Calculated properties

## C1 N5 Ti4 V2 in P3m1
DFT (PBEsol) results
unit-cell volume: 108.8 Å³
number of formula units Z: 1

## antifluorite magnesium germanide in Fm-3m
r²SCAN+D3(BJ)-ATM results
volume of the conventional unit cell (12 atoms): 254.5 Å³